Simulation summary

hybrid DFT (HSE06) run on Ru3Zn2Si (space group P2/m) finished: unit cell volume (6 atoms) = 78.09 Å³
vdW-DF2 run on NaAlSiTe4 (space group #82) finished: unit cell volume (14 atoms) = 527.2 Å³, volume per atom = 37.66 Å³
DFT (PBEsol) run on titanium ruthenium silicide TiRu6Si5 (space group #65) finished: unit cell volume = 301.5 Å³, number of formula units Z = 2
DFT (PBEsol) run on intermetallic Pd3AgCu4In4 (space group #156) finished: unit cell volume = 188.0 Å³, number of atoms in the cell = 12, volume per atom = 15.67 Å³
hybrid DFT (HSE06) run on CsCl-type TlBr (space group Pm-3m) finished: unit cell volume = 65.66 Å³, number of formula units Z = 1
r2SCAN+U run on YFeO3 (space group R-3c) finished: unit cell volume (hexagonal axes) = 339.9 Å³, number of atoms in the cell = 30
DFT (r2SCAN) run on intermetallic LiMgPt2 (space group #187) finished: unit cell volume = 59.48 Å³, number of atoms in the cell = 4
DFT (r2SCAN) run on yttrium scandium iridium germanide Y3Sc3IrGe2 (space group #38) finished: unit cell volume (18 atoms) = 411.5 Å³
DFT (r2SCAN) run on intermetallic VMo (space group #35) finished: unit cell volume = 172.9 Å³, number of atoms in the cell = 12, volume per atom = 14.41 Å³
DFT (r2SCAN) run on half-Heusler TiPtSn (space group F-43m) finished: unit cell volume = 237.1 Å³, number of formula units Z = 4
DFT (PBE) run on rubidium manganese selenide Rb2MnSe2 (space group #72) finished: unit cell volume = 668.6 Å³, number of atoms in the cell = 20, volume per atom = 33.43 Å³
DFT (PBEsol) run on intermetallic TiNbV2Pd12 (space group #139) finished: unit cell volume (32 atoms) = 463.2 Å³
DFT (r2SCAN) run on calcium lutetium ruthenium oxide Ca2LuRuO6 (space group #14) finished: unit cell volume (20 atoms) = 248.4 Å³
bond-order (force field) run on Cd3Se2Te (space group #36) finished: unit cell volume = 709.5 Å³, number of atoms in the cell = 24, volume per atom = 29.56 Å³
DFT (PBE) run on MnFe2 (space group Fmmm) finished: unit cell volume = 134.4 Å³, number of formula units Z = 4
rev-vdW-DF2 run on scandium telluride Sc3Te4 (space group #160) finished: unit cell volume (hexagonal axes, Z = 3) = 596.0 Å³
DFT (r2SCAN) run on lithium titanium rhodium germanide LiTiRhGe (space group #216) finished: unit cell volume (16 atoms) = 217.6 Å³
DFT (r2SCAN) run on KMgP (space group P4/nmm) finished: unit cell volume (6 atoms) = 149.6 Å³
MACE-MPA-0 (machine-learned potential) run on barium stannate (space group #148) finished: unit cell volume (hexagonal axes) = 507.0 Å³, number of atoms in the cell = 30
r2SCAN+rVV10 run on Sn3ZrSSe7 (space group #8) finished: unit cell volume (Z = 2) = 623.1 Å³
DFT (PBEsol) run on hafnium molybdenum carbide Hf5MoC6 (space group #12) finished: unit cell volume (24 atoms) = 283.5 Å³, volume per atom = 11.81 Å³
r2SCAN+rVV10 run on xenotime yttrium phosphate finished: unit cell volume = 284.6 Å³, number of atoms in the cell = 24
DFT (PBE) run on intermetallic ScIr2Ga (space group #225) finished: unit cell volume (16 atoms) = 245.3 Å³
rev-vdW-DF2 run on W2SSe3 (space group #12) finished: unit cell volume (24 atoms) = 480.0 Å³